[r2SCAN+rVV10] HoTe(100) (Fm-3m) covered by LaSe(100) (Fm-3m): work per unit area to separate the interface into two free surfaces = 1.17 J/m², closest atomic contact across the interface = 2.81 Å, Φ(film) − Φ(substrate) = -0.982 eV
[DFT (r2SCAN)] Al2CoY6 (space group Imm2): μ_0M_s = 0.15 T, spin polarization at the Fermi level = 93 %
[MS-B86bl] ZrScP2 (space group R-3m): DOS within ~0.4 eV of EF = 0.347 states/eV per atom
[DFT (PBEsol)] (0001) beta-Al3Dy surface: γ_surf = 1.4 J/m²